Computed values

Formula, Space group, System, Functional, Remark, Result
Ho₂Ge₂O₇ pyrochlore, -, -, DFT (r2SCAN), -, bulk modulus 223 GPa
Zr₄CN, Cmmm, +1% biaxial strain in the (010) plane, DFT-PBEsol, -, "density of states within about 0.2 eV of the Fermi level 0.628 states/eV per atom; energy relative to the unstrained cell 3.604 meV/atom; mean in-plane stress, positive in tension 3.568 GPa"
IrTe₆Br₃, R-3c, "selenium incorporated on the bromine sublattice, in equilibrium with the phases into which the crystal would decompose", r²SCAN+rVV10 with HSE06 band edges, further charges may be stable, formation energy with Fermi level in mid gap 0.36 eV
Cd₅Se₄S, I-4, temperature: 300, DFT (r2SCAN), -, lattice thermal conductivity along c at 300 K by the Boltzmann equation in r2SCAN 6.29 W/(m K)
NiSi2O6, P42/mnm, -, DFT (r2SCAN), -, shear modulus 182 GPa; Young's modulus 452 GPa
CsPdCl₃, Ibam, -, r²SCAN+rVV10, -, mean on site force constant (Cs) 29 N/m; mean on site force constant (Pd) 227 N/m; mean on site force constant (Cl) 89 N/m
LaSb5O12, R-3m, "Sb vacancy, site 6c at 0 0 0.35, in the growth that favours it most", r²SCAN with HSE06 band edges, -, formation energy with Fermi level in mid gap 4.79 eV
CdZnSi2P4, I-4, -, r²SCAN+SOC, -, "undoped conductivity over relaxation time (a, 900 K) 0.00026 ×10¹⁸ per Ω m s; undoped conductivity over relaxation time (c, 900 K) 0.00023 ×10¹⁸ per Ω m s"
Ga₂AlNSb₂, Imm2, -, hybrid DFT (HSE06), -, volume 21.2 Å³ per atom
Co₂NbGa, P6₃/mmc, -, DFT (r2SCAN), -, quadrupole coupling size (Nb) 38.2 MHz; highest NQR line (Nb) 6.35 MHz; field gradient Vzz (Ga) 9.85 ×10²¹ V/m²; field gradient's asymmetry (Ga) 0.17; quadrupole coupling size (Ga) 40.7 MHz; highest NQR line (Ga) 20.5 MHz
BaCrIO₆, P312, -, hybrid DFT (HSE06), -, calculated band gap 3.55 eV
La₂NiRuB₂N₂, P-4m2, -, DFT (r2SCAN), -, quadrupole coupling size (Ni) 26.7 MHz; highest NQR line (Ni) 13.4 MHz; field gradient Vzz (Ru) 14.4 ×10²¹ V/m²; field gradient's asymmetry (Ru) 0.00; quadrupole coupling size (Ru) 160 MHz; highest NQR line (Ru) 48.1 MHz
Sm₃Au₃Bi₄, I-43d, interstitial hydrogen atom, r²SCAN+rVV10 with HSE06 band edges, -, unpaired electrons (charge +1) 0.00; unpaired electrons (charge 0) 1
Ag₂ScO₄, C2/c, -, r²SCAN shifted to the HSE06 gap, -, refractive index at long wavelengths 3.12; electronic permittivity 9.72; refractive index at 589 nm 2.10; birefringence at long wavelengths 0.261; birefringence at 589 nm 1.965; onset of direct absorption at 1 per μm 1.56 eV
Sb₂TeSe₂, Pnma, -, r²SCAN+rVV10, -, mean Bader basin volume (Sb) 24.7 Å³; mean Bader basin volume (Te) 43.4 Å³; mean Bader basin volume (Se) 32.2 Å³
CuTiTaS₄, Imma, -, hybrid DFT (HSE06), -, calculated band gap 0.00 eV